First-principles data

tetragonal Au1 Ta1 [P4/mmm, No. 123] by PET-OMat-S (machine-learned potential) => conventional cell volume 35.15 Å³, number of formula units Z 1
rhombohedral As1 I3 [R-3, No. 148] by revPBE (remark: it relaxed far from the starting structure) => cell volume V (hexagonal axes, Z = 6) 2278 Å³
rhombohedral Al3 N7 Y4 [R3m, No. 160] by HSE06 => unit cell volume (hexagonal axes, 42 atoms) 495.2 Å³
monoclinic Cu4 O10 Sc5 [C2/m, No. 12] by PBE => cell volume 520.6 Å³, number of atoms in the cell 38
tetragonal Ba2 Co1 N1 Na1 [P4/mmm, No. 123] by HSE06 => unit cell volume 125.1 Å³, number of atoms in the cell 5, volume per atom 25.02 Å³
Ti2TaSi5Ge [P1] by PET-OMAD-S (machine-learned potential) => volume of the unit cell 128.1 Å³, number of formula units Z 1
α-Zr by SevenNet-0 (machine-learned potential) => volume of the unit cell (2 atoms) 46.95 Å³
Ga3AlN4 [P3m1] by GFN1-xTB (tight binding) => unit cell volume (8 atoms) 102.5 Å³, volume per atom 12.82 Å³
hexagonal B1 C1 Na1 [P63/mmc, No. 194] by HSE06 => unit cell volume (Z = 2) 56.81 Å³
triclinic Br3 Cl1 I8 [P1, No. 1] by PET-OMat-S+D3(BJ) (machine-learned potential) => unit cell volume (12 atoms) 465.0 Å³
tetragonal Pd1 Pt2 Si2 [P4/mbm, No. 127] by PBEsol => unit cell volume (10 atoms) 142.0 Å³, volume per atom 14.20 Å³
Na5Ga2 [R-3m] by HSE06 => cell volume (hexagonal axes) 549.9 Å³, number of atoms in the cell 21, volume per atom 26.19 Å³